Computed values

Calculations on WGe (space group No. 198) with PET-OMat-S (machine-learned potential) yield a unit cell volume of 125.5 Å³ and a number of formula units Z of 4.

With DFT (r2SCAN), we obtain for Sn$_{2}$Se$_{3}$ (space group No. 15) a unit-cell volume (Z = 4) of 575.2 Å³.

With mBEEF, we obtain for HfTiAg (space group No. 129) a unit cell volume of 110.2 Å³ and a number of formula units Z of 2.

With PET-OMAD-S+D3(BJ) (machine-learned potential), we obtain for BaHI (space group No. 129) a unit cell volume of 156.2 Å³ and a number of atoms in the cell of 6.

With DFT (r2SCAN), we obtain for LiCu2Mn6Te9 (space group P3m1) a unit cell volume (Z = 1) of 443.5 Å³.

With DFT (r2SCAN), we obtain for In$_{6}$PN$_{2}$Sb$_{3}$ (space group No. 8) a volume of the conventional unit cell (Z = 2) of 635.1 Å³.

With DFT (PBEsol), we obtain for MnCo$_{3}$Fe$_{6}$Ni$_{6}$ (space group No. 107) a cell volume V of 340.9 Å³, a number of atoms in the cell of 32 and a volume per atom of 10.65 Å³.

With PET-OMat-S (machine-learned potential), we obtain for Ti$_{3}$Re$_{4}$Si (space group No. 47) a volume of the conventional unit cell (Z = 1) of 117.7 Å³.

With DFT (PBEsol), we obtain for ZrN (space group No. 194) a volume of the unit cell of 49.10 Å³ and a number of formula units Z of 2.

Calculations on LiRe$_{2}$Al$_{4}$ (space group No. 139) with DFT (PBEsol) yield a conventional cell volume of 201.6 Å³, a number of formula units Z of 2 and a volume per atom of 14.40 Å³.

Calculations on B$_{2}$Nb$_{2}$SO$_{7}$ (space group No. 8) with DFT (PBEsol) yield a unit cell volume of 240.0 Å³ and a number of formula units Z of 2.

With MACE-MPA-0 (machine-learned potential), we obtain for MnCoPt$_{6}$ (space group No. 25) a unit cell volume of 120.1 Å³ and a number of atoms in the cell of 8.

Calculations on AuSb (space group Cmcm) with r2SCAN+rVV10 yield a unit cell volume (Z = 4) of 189.8 Å³.

With DFT (PBEsol), we obtain for AuAgCl6 (space group P312) a volume of the unit cell (8 atoms) of 181.9 Å³.

With r2SCAN+rVV10, we obtain for KTlTeCl$_{6}$ (space group No. 149) a cell volume V of 298.9 Å³ and a number of formula units Z of 1.

With rev-vdW-DF2, we obtain for SnSSe (space group No. 6) a volume of the conventional unit cell (Z = 4) of 298.2 Å³.

With DFT (r2SCAN), we obtain for BaCu$_{2}$S$_{2}$ (space group No. 141) a cell volume V (20 atoms) of 500.0 Å³ and a volume per atom of 25.00 Å³.

Calculations on In(OH)2F (space group Pmn21) with HSE06+D3 yield a conventional cell volume (12 atoms) of 124.4 Å³ and a volume per atom of 10.37 Å³.

Calculations on Sr$_{2}$CuO$_{2}$Cl (space group No. 166) with PET-MAD-S 1.6+D3(BJ) (machine-learned potential) yield a unit cell volume (hexagonal axes) of 379.0 Å³ and a number of atoms in the cell of 18.

Calculations on PtCu$_{2}$ (space group No. 12) with DFT (PBE) yield a unit cell volume of 160.1 Å³ and a number of formula units Z of 4.

Calculations on AgGePS (space group R3m) with PET-MAD-S 1.6 (machine-learned potential) yield a cell volume V (hexagonal axes) of 258.4 Å³, a number of atoms in the cell of 12 and a volume per atom of 21.53 Å³.

With CHGNet 0.3.0 (machine-learned potential), we obtain for CrMoO6 (space group P4/mmm) a unit cell volume (8 atoms) of 106.6 Å³.

With r2SCAN+U, we obtain for Mn2O3 (space group C2/c) a conventional cell volume of 848.0 Å³ and a number of formula units Z of 16.

With DFT (r2SCAN), we obtain for alpha-quartz SiO$_{2}$ a unit-cell volume of 113.8 Å³, a number of atoms in the cell of 9 and a volume per atom of 12.64 Å³.